First-principles data

Calculations on lutetia (Lu2O3) in R-3c, no. 167 with r2SCAN yield an electron Fröhlich coupling constant of 1.62, an e⁻ polaron binding energy of 119 meV, a polaron mass for electrons of 0.56 m_e, a hole Fröhlich coupling constant of 4.99, a polaron binding energy for holes of 383 meV and a h⁺ polaron eff. mass of 16 m_e. Calculations on tetragonal CuInS2 (110) covered by perovskite CaSnO3 (100) with r2SCAN+rVV10 yield a W_sep of 1.22 J/m^2, a d_min (film–substrate) of 2.14 angstrom and an interface dipole Δ of -0.146 eV. Measurements on Sn2S3 (orthorhombic, Pnma) find a formation enthalpy of -263.6 kJ/mol (298 K). With LDA, we obtain for tin sesquisulfide (Sn2S3) in P-3m1, no. 164 an E_form of -0.54 eV/atom. Calculations on LiB13C2 in Imma, no. 74 with r2SCAN yield a nearest-neighbour bond length d(B–C) of 1.41 angstrom, a nearest-neighbour B–B distance of 1.75 angstrom and a nearest-neighbour bond length d(Li–B) of 2.45 angstrom.